{"compound": "TiSi2-type RuAl2", "method": "r²SCAN", "conventional cell volume [Å³]": 329.5, "number of formula units Z": 8}
{"compound": "Ba4Nb12O19", "space_group": "I4/mmm, no. 139", "method": "r²SCAN", "unit cell volume (70 atoms) [Å³]": 957.6}
{"compound": "HfW2N2", "space_group": "Immm, no. 71", "method": "GGA-PBEsol", "conventional cell volume [Å³]": 117.7, "number of formula units Z": 2}
{"compound": "BaGe3", "space_group": "I4/mmm", "method": "r²SCAN", "cell volume V (Z = 8) [Å³]": 788.2, "volume per atom [Å³]": 24.63}
{"compound": "MgCd3S3Se", "space_group": "P3m1", "method": "r²SCAN", "cell volume V [Å³]": 204.5, "number of formula units Z": 1}
{"compound": "BaPbHgO2Cl2", "space_group": "Cm, no. 8", "method": "GGA-PBEsol", "unit cell volume [Å³]": 318.8, "number of atoms in the cell": 14, "volume per atom [Å³]": 22.77}
{"compound": "ScCrIr6", "space_group": "P4/mmm, no. 123", "method": "DFT-LDA", "unit cell volume [Å³]": 110.7, "number of formula units Z": 1, "volume per atom [Å³]": 13.83}
{"compound": "Ti6InBi", "space_group": "P-6m2, no. 187", "method": "DFT-LDA", "unit cell volume [Å³]": 137.0, "number of atoms in the cell": 8, "volume per atom [Å³]": 17.13}